Calculated properties

ZnAlF5 (space group Immm) | r²SCAN | nearest neighbours (Al–F) 1.77 Å | nearest neighbours (Zn–F) 1.90 Å